DFT results

silicon-nitrogen-oxygen glass (36.4 at.% Si, 18.2 at.% N and 45.5 at.% O), Pt replacing Si (Pt_Si), mean value for the sites sampled by HSE06 (remark: this method missed its lab check in oxides; a learned potential made the glass; HSE06 spreads holes too much in silica; only 3 of 6 sites gave a value; often inside a band) => vertical transition level (0 → +1) relative to the valence band maximum -0.70 eV, energy separation from the vertical 0 → +1 level up to the conduction band edge 6.14 eV
Gd(NO3)(OH)2 in P21 by r2SCAN => ΔE_f -1.60 eV/atom